Computed values

formula, space group, system, theory, Sb isomer shift relative to InSb [mm/s], Sb Mössbauer quadrupole coupling constant e²qQ [mm/s], electric field gradient (EFG) Vzz at antimony nuclei [×10²¹ V/m²], (Vxx − Vyy)/Vzz at the Sb site
IrSbAs, "P21/c, no. 14", Mössbauer signal from 121Sb nuclei, r²SCAN, 0.33, -5.53, 12.6, 0.85